DFT results

At the DFT-r2SCAN level, Ni4InSn3 [Pmmn, No. 59] shows a volumetric mass density of 8.58 g cm⁻³, an E_hull (compound itself excluded from the hull) of 53 meV/atom, a cohesive energy E_c of 4.02 eV per atom and a D(E_F) of 0.48 per eV per atom.
At the r2SCAN+U level, AgV2O5 [Pmmn] shows a volumetric mass density of 4.85 g cm⁻³ and an E_hull (compound itself excluded from the hull) of 11 meV/atom.
At the r2SCAN+U level, MnPdAsO6 [C2/c, No. 15] (remark: elastically unstable) shows a volumetric mass density of 6.06 g cm⁻³.
At the r2SCAN+rVV10 level, GaAlSnTe [Cc] shows a volumetric mass density of 4.78 g cm⁻³, an E_hull (compound itself excluded from the hull) of 66 meV/atom and a cohesive energy E_c of 3.34 eV per atom.
According to DFT-r2SCAN, Na2BaW2O8 [R-3] has a volumetric mass density of 5.71 g cm⁻³, an E_hull (compound itself excluded from the hull) of 56 meV/atom and a cohesive energy E_c of 5.83 eV per atom.
According to DFT-r2SCAN, GeO2 [Cc, No. 9] (remark: elastically unstable) has a volumetric mass density of 3.59 g cm⁻³. In the lab, GeO2 (tetragonal, P42/mnm) shows a density of 6.239 g/cm³ (298 K).
According to r2SCAN+U, FeAlO4 [I4_1md, No. 109] has a volumetric mass density of 4.50 g cm⁻³.
According to r2SCAN+rVV10, SnZnTe2 [P3m1, No. 156] has a volumetric mass density of 5.491 g cm⁻³, an average nearest-neighbor distance of 2.704 Å, an a-axis length of 4.275 Å, a lattice parameter c of 16.78 Å and a mean Sn-site bond distance (CN = 4) of 2.889 Å.
At the DFT-r2SCAN level, Mn2Pd3S6 [P-3m1, No. 164] shows a volumetric mass density of 4.49 g cm⁻³, an E_hull (compound itself excluded from the hull) of 74 meV/atom and a cohesive energy E_c of 3.91 eV per atom.
According to DFT-r2SCAN, Th4Ni2C5 [Pmmm, No. 47] has a volumetric mass density of 10.51 g cm⁻³, an E_hull (compound itself excluded from the hull) of 55 meV/atom, a cohesive energy E_c of 6.83 eV per atom and a D(E_F) of 0.78 per eV per atom.
At the DFT-r2SCAN level, SrCaHf2O6 [Pmc2_1, No. 26] shows a volumetric mass density of 7.31 g cm⁻³ and a cohesive energy E_c of 7.01 eV per atom.
According to DFT-PBEsol, VCrPt2 [P4/mmm] (1 + 1 superlattice) has a volumetric mass density of 15.16 g cm⁻³, an average nearest-neighbor distance of 2.646 Å, an a-axis length of 2.646 Å, a lattice parameter c of 7.713 Å, an average distance from V to its 12 nearest neighbors of 2.690 Å and an average distance from Cr to its 12 nearest neighbors of 2.657 Å.
According to DFT-r2SCAN, BaYO(BO3) [Pmma, No. 51] has a volumetric mass density of 4.89 g cm⁻³, an E_hull (compound itself excluded from the hull) of 91 meV/atom and a cohesive energy E_c of 6.63 eV per atom.
According to DFT-r2SCAN, BaTaAg [P-3m1, No. 164] has a volumetric mass density of 7.08 g cm⁻³, an E_hull (compound itself excluded from the hull) of 71 meV/atom, a cohesive energy E_c of 4.40 eV per atom and a D(E_F) of 0.76 per eV per atom.
At the DFT-r2SCAN level, Zn2GeO3 [P2_1/c, No. 14] shows a volumetric mass density of 5.10 g cm⁻³, an E_hull (compound itself excluded from the hull) of 50 meV/atom and a cohesive energy E_c of 4.08 eV per atom.
At the DFT-r2SCAN level, amorphous W0.57Al0.18Co0.13Mo0.12 alloy (remark: a learned potential made the glass) shows a gravimetric density of 14.073 g cm⁻³, an average coordination number Z of 12.562, a mean nearest-neighbour bond distance of 2.796 Å and a ΔE_f of 0.244 eV per atom.
According to r2SCAN+rVV10, InAlF4 [P4/mbm, No. 127] has a volumetric mass density of 4.49 g cm⁻³, an E_hull (compound itself excluded from the hull) of 43 meV/atom and a cohesive energy E_c of 4.85 eV per atom.
According to DFT-PBEsol, Y2MgAl [P4/mmm, No. 123] has a volumetric mass density of 3.880 g cm⁻³, an average nearest-neighbor distance of 3.143 Å, an a-axis length of 3.642 Å, a lattice parameter c of 7.391 Å and a mean Mg-site bond distance (CN = 8) of 3.226 Å.
At the r2SCAN+rVV10 level, Na2Sn3B3N3Se4 [P321, No. 150] shows a volumetric mass density of 4.43 g cm⁻³.
At the DFT-r2SCAN level, NbRu8 [I4/mmm, No. 139] shows a volumetric mass density of 11.81 g cm⁻³, an average nearest-neighbor distance of 2.645 Å, an a-axis length of 8.157 Å, a lattice parameter c of 3.811 Å and a mean Ru-site bond distance (CN = 12) of 2.706 Å.
According to r2SCAN+rVV10, PtSi2As4 [P2/m] has a volumetric mass density of 6.15 g cm⁻³, an E_hull (compound itself excluded from the hull) of 34 meV/atom and a cohesive energy E_c of 4.29 eV per atom.
At the DFT-r2SCAN level, CoAg2AuIn2 [P3m1, No. 156] shows a volumetric mass density of 10.83 g cm⁻³, an average nearest-neighbor distance of 2.797 Å, an a-axis length of 4.638 Å, a lattice parameter c of 5.771 Å and a mean Au-site bond distance (CN = 14) of 3.057 Å.
According to DFT-r2SCAN, V2Nb2CN3 [P4mm, No. 99] has a volumetric mass density of 7.144 g cm⁻³, an average nearest-neighbor distance of 2.063 Å, an a-axis length of 3.051 Å, a lattice parameter c of 8.534 Å and a mean V-site bond distance (CN = 6) of 2.128 Å.
According to DFT-r2SCAN, amorphous Ti–Cu alloy (50 at.% Ti and 50 at.% Cu) (remark: a learned potential made the glass) has a specific mass of 6.43 g cm⁻³.
According to DFT-r2SCAN, HfCo3 [R-3m] has a volumetric mass density of 11.31 g cm⁻³, an E_hull (compound itself excluded from the hull) of 51 meV/atom, a cohesive energy E_c of 5.33 eV per atom and a D(E_F) of 0.98 per eV per atom.
At the DFT-r2SCAN level, Sn2Te3 [Pnma, No. 62] shows a volumetric mass density of 6.01 g cm⁻³, an E_hull (compound itself excluded from the hull) of 38 meV/atom and a cohesive energy E_c of 2.85 eV per atom.
According to DFT-r2SCAN, KCuZnTiS4 [Ama2, No. 40] has a volumetric mass density of 3.01 g cm⁻³, an E_hull (compound itself excluded from the hull) of 51 meV/atom and a cohesive energy E_c of 4.02 eV per atom.
At the DFT-r2SCAN level, TlPb4Se5 [I4/m, No. 87] shows a volumetric mass density of 8.13 g cm⁻³, an E_hull (compound itself excluded from the hull) of 20 meV/atom, a cohesive energy E_c of 3.19 eV per atom and a D(E_F) of 0.27 per eV per atom.
According to DFT-r2SCAN, LaNiZnGa2 [I-4m2, No. 119] has a volumetric mass density of 7.220 g cm⁻³, an average nearest-neighbor distance of 2.636 Å, an a-axis length of 4.287 Å, a lattice parameter c of 10.07 Å and a mean Ni-site bond distance (CN = 4) of 2.471 Å.
According to DFT-r2SCAN, GaSbTe [Pnma] has a volumetric mass density of 5.61 g cm⁻³ and a cohesive energy E_c of 2.83 eV per atom.
According to r2SCAN+rVV10, amorphous aluminum hafnium lanthanum oxynitride (Hf/(Al+Hf+La) = 0.29, La/(Al+Hf+La) = 0.15, N/(N+O) = 0.13) (remark: a learned potential made the glass) has a specific mass of 5.90 g cm⁻³.
According to DFT-r2SCAN, CuV3N2 [P-6m2, No. 187] has a volumetric mass density of 6.69 g cm⁻³, a cohesive energy E_c of 5.36 eV per atom and a D(E_F) of 0.171 per eV per atom.